crystal & symmetry & theory & result \\
\hline
orthorhombic Ti2NiP5 & Pnma & r²SCAN & 11 component of the elastic stiffness tensor in Voigt notation 246 GPa; 12 component of the elastic stiffness tensor in Voigt notation 90.0 GPa; 13 component of the elastic stiffness tensor in Voigt notation 72.0 GPa; 22 component of the elastic stiffness tensor in Voigt notation 296 GPa; 23 component of the elastic stiffness tensor in Voigt notation 80.1 GPa; 33 component of the elastic stiffness tensor in Voigt notation 274 GPa \\
Ni2RhIr3 & C2/c & r²SCAN & cohesive energy including spin-orbit coupling 5.59 eV/atom \\
rhombohedral Y8CP3S3 & R-3m & r²SCAN & CIELAB lightness 53; color coordinate a* -4; b* coordinate in CIELAB colour space -7; C* 8 \\
hexagonal Ba3Rh2WO9 & P63/mmc & r²SCAN & average volume per atom 13.6 Å³/atom \\